When hexagonal YbCu5 in P6/mmm is calculated with r2SCAN, the unit-cell volume (6 atoms) is 86.82 Å³.
When La2PdAg in P21/m is calculated with r2SCAN, the unit-cell volume is 218.5 Å³ and the number of atoms in the cell is 8.
When V6CoNi in Pm-3 is calculated with r2SCAN, the unit-cell volume (Z = 1) is 98.88 Å³.
When Mg$_2$Sc$_2$Te$_5$ in C2/m is calculated with r2SCAN+rVV10, the unit-cell volume (72 atoms) is 2028 Å³.
We ran HSE06 on InGa$_2$PSb$_2$ in Cm and found that its unit-cell volume (Z = 2) is 330.7 Å³ and its volume per atom is 27.56 Å³.
When Sn$_2$PbSiO$_8$ in Cmmm is calculated with LDA, the unit-cell volume (Z = 2) is 265.0 Å³.
When PdSn$_4$ in Im$\bar{3}$m is calculated with r2SCAN, the unit-cell volume (10 atoms) is 263.4 Å³ and the volume per atom is 26.34 Å³.
We ran MACE-MPA-0+D3(BJ) (machine-learned potential) on InGaB$_2$As$_2$P$_2$ in P1 and found that its unit-cell volume is 140.0 Å³ and its number of formula units Z is 1.
We ran rev-vdW-DF2 on Sb$_4$SeS in P3m1 and found that its unit-cell volume is 330.3 Å³ and its number of formula units Z is 2.
We ran CHGNet 0.3.0 (machine-learned potential) on ilmenite-type AgSbO$_3$ and found that its unit-cell volume (hexagonal axes) is 430.9 Å³ and its number of formula units Z is 6.
We ran SevenNet-0 (machine-learned potential) on MgZn$_4$STe$_4$ in I$\bar{4}$m2 and found that its unit-cell volume (20 atoms) is 568.7 Å³.
We ran LDA on CdZnTe$_2$ in P3m1 and found that its unit-cell volume (4 atoms) is 121.4 Å³.
When MnTcO3 in Pnma is calculated with r2SCAN+U, the unit-cell volume (Z = 4) is 215.0 Å³.
When BaCaOSe in P4/mmm is calculated with PBE, the unit-cell volume (Z = 1) is 102.2 Å³ and the volume per atom is 25.56 Å³.
We ran PBEsol on Ta$_5$V$_2$ in R$\bar{3}$m and found that its unit-cell volume (hexagonal axes) is 343.1 Å³ and its number of formula units Z is 3.
We ran r2SCAN+D4 on N$_2$S$_3$O$_2$ in C2/c and found that its unit-cell volume is 488.3 Å³ and its number of atoms in the cell is 28.